Crystal, Space group, System, Method, Remark, Result
NbIBrCl2, "Immm, orthorhombic", -, r2SCAN with spin–orbit coupling, -, energy separation of the spin-split valence bands 0.00 meV; VB spin-splitting coefficient α 0.00 eV Å; conduction-band spin splitting 0.00 meV; linear spin-splitting coefficient of the conduction band 0.00 eV Å
Fe2O(AsO4), "C2/m, monoclinic", -, r2SCAN+U, not an altermagnet, degree of spin polarisation of a current flowing in the best direction 0.00 %; maximal altermagnetic spin-splitting energy 0.00 eV; avg. altermagnetic splitting ΔE_avg 0.000 eV
C14 Nb2Ni3Si, -, "neutral vacant Si site, 36 atoms per supercell", DFT-r2SCAN, -, average displacement of first-nearest-neighbor atoms away from the defect site -0.105 angstrom; largest displacement of a host atom 0.111 angstrom
C10H18F6N4Si, "P2_1/c, monoclinic", -, r2SCAN+rVV10, -, calculated min. direct gap 4.92 eV